Simulation summary

## hexagonal Hf5SnSb3 (#193)
r2SCAN meta-GGA results
unit cell volume (18 atoms): 386.6 Å³

## hexagonal TiO2 (#180)
GGA-PBE results
unit cell volume (Z = 3): 181.5 Å³

## tetragonal Al2Se5 (#87)
DFT-LDA results
unit cell volume: 318.9 Å³
number of formula units Z: 2
volume per atom: 22.78 Å³

## CsRbCu2F6 (I422)
PBE0 results
unit cell volume: 321.4 Å³
number of formula units Z: 2

## hexagonal ordered Ga0.75Al0.25 (#187)
PET-OMat-S (machine-learned potential) results
unit cell volume (4 atoms): 74.13 Å³

## tetragonal Cu2SiO4 (#121)
r2SCAN meta-GGA results
remark: not the ground state
unit cell volume: 160.0 Å³
number of atoms in the cell: 14
volume per atom: 11.43 Å³

## CdRhH6 (R-3)
r2SCAN meta-GGA results
unit cell volume (hexagonal axes, 24 atoms): 203.4 Å³

## trigonal LaSnSbO6 (#149)
r2SCAN meta-GGA results
unit cell volume (Z = 1): 128.7 Å³

## hexagonal SrNb3O6 (#189)
r2SCAN meta-GGA results
unit cell volume (10 atoms): 141.3 Å³
volume per atom: 14.13 Å³

## Cs3NaMoWO8 (P3m1)
GGA-PBEsol results
unit cell volume (14 atoms): 282.0 Å³
volume per atom: 20.14 Å³

## orthorhombic NbAsS (#71)
BEEF-vdW results
unit cell volume: 215.2 Å³
number of formula units Z: 4

## CrBr2 (P42/mnm)
PBE+D3(BJ) results
unit cell volume: 151.1 Å³
number of atoms in the cell: 6

## monoclinic Cs2Hg2Br2I3Cl (#6)
SevenNet-0 (machine-learned potential) results
remark: doubtful: it relaxed to a cell whose proportions differ from the given one's by over 8%
unit cell volume (10 atoms): 499.7 Å³

## monoclinic Mg6Ge2C3 (#12)
HSE06 hybrid DFT results
unit cell volume (Z = 2): 406.1 Å³

## MoO2 (Fm-3m)
HSE06 hybrid DFT results
unit cell volume (Z = 4): 117.3 Å³

## monoclinic Ca3Al2Sb4 (#15)
r2SCAN+rVV10 results
unit cell volume: 1057 Å³
number of atoms in the cell: 36